DFT results

Compound	Space group	Functional	Result
CaNi4P3	P4/mmm, #123	r2SCAN	cell volume V (8 atoms) 105.3 Å³
LiLa2AuO2Se2	P-4m2, #115	r2SCAN	cell volume V (Z = 1) 154.9 Å³; volume per atom 19.37 Å³
Ca3Cr2O7	Cmc21	r2SCAN+U	cell volume V (48 atoms) 541.0 Å³
LaNi2P2	I4/mmm, #139	PBE	cell volume V (10 atoms) 155.1 Å³; volume per atom 15.51 Å³
Cs2AgFeCl6	Fm-3m	r2SCAN+rVV10	cell volume V (Z = 4) 1058 Å³
ZrMg2Ga	I4/mmm, #139	LDA	cell volume V (Z = 2) 158.5 Å³; volume per atom 19.81 Å³
CaIn	Pm-3m	r2SCAN	cell volume V 56.94 Å³; number of atoms in the cell 2
Nb4SiTe4	P4/mcc, #124	r2SCAN+rVV10	cell volume V (18 atoms) 534.1 Å³; volume per atom 29.67 Å³